| Compound | Space group | Functional | Result |
|---|---|---|---|
| Sc2FeIr5B2 | P4/mbm | DFT-r2SCAN | mean net atomic charge of Sc from Bader analysis 1.68 e; mean net atomic charge of Fe from Bader analysis 0.75 e; mean net atomic charge of Ir from Bader analysis -0.85 e; mean net atomic charge of B from Bader analysis 0.06 e |
| Hg2Mo2O7 | P-1 | DFT-r2SCAN | mean net atomic charge of Hg from Bader analysis 0.67 e; mean net atomic charge of Mo from Bader analysis 2.81 e; mean net atomic charge of O from Bader analysis -1.00 e |
| Y<sub>11</sub>Ru<sub>4</sub>In<sub>9</sub> | #65 | DFT-r2SCAN | mean net atomic charge of Y from Bader analysis 1.50 e; mean net atomic charge of Ru from Bader analysis -1.71 e; mean net atomic charge of In from Bader analysis -1.07 e |
| Ba<sub>2</sub>HgF<sub>6</sub> | #71 | DFT-r2SCAN | mean net atomic charge of Ba from Bader analysis 1.71 e; mean net atomic charge of Hg from Bader analysis 1.36 e; mean net atomic charge of F from Bader analysis -0.80 e |
| C<sub>10</sub>H<sub>12</sub>CuN<sub>2</sub>O<sub>8</sub>S<sub>2</sub> | #14 | r2SCAN+rVV10 | mean net atomic charge of N from Bader analysis -1.32 e; mean net atomic charge of H from Bader analysis 0.30 e; mean net atomic charge of Cu from Bader analysis 1.22 e; mean net atomic charge of C from Bader analysis 0.19 e; mean net atomic charge of O from Bader analysis -1.36 e; mean net atomic charge of S from Bader analysis 3.43 e |
| Au<sub>12</sub>In<sub>3</sub>Ga | #123 | DFT-r2SCAN | mean net atomic charge of Au from Bader analysis -0.29 e; mean net atomic charge of In from Bader analysis 0.91 e; mean net atomic charge of Ga from Bader analysis 0.69 e |
| ScWN<sub>3</sub> | #11 | DFT-r2SCAN | mean net atomic charge of Sc from Bader analysis 1.98 e; mean net atomic charge of W from Bader analysis 2.56 e; mean net atomic charge of N from Bader analysis -1.51 e |
| Ce<sub>6</sub>CO<sub>5</sub> | #12 | DFT-r2SCAN | mean net atomic charge of Ce from Bader analysis 1.54 e; mean net atomic charge of C from Bader analysis -2.02 e; mean net atomic charge of O from Bader analysis -1.44 e |
| La<sub>2</sub>Pd<sub>3</sub>GaSn<sub>4</sub> | #115 | DFT-r2SCAN | mean net atomic charge of La from Bader analysis 1.56 e; mean net atomic charge of Pd from Bader analysis -0.98 e; mean net atomic charge of Ga from Bader analysis -0.15 e; mean net atomic charge of Sn from Bader analysis -0.01 e |
| CoRh2Ga3 | P4/mmm | DFT-r2SCAN | mean net atomic charge of Co from Bader analysis -0.26 e; mean net atomic charge of Rh from Bader analysis -0.69 e; mean net atomic charge of Ga from Bader analysis 0.55 e |
| Sc<sub>4</sub>RhAl<sub>12</sub> | #229 | DFT-r2SCAN | mean net atomic charge of Sc from Bader analysis 1.36 e; mean net atomic charge of Rh from Bader analysis -3.97 e; mean net atomic charge of Al from Bader analysis -0.12 e |
| BaSeS<sub>3</sub> | #62 | r2SCAN+rVV10 | mean net atomic charge of Ba from Bader analysis 1.54 e; mean net atomic charge of Se from Bader analysis 0.62 e; mean net atomic charge of S from Bader analysis -0.72 e |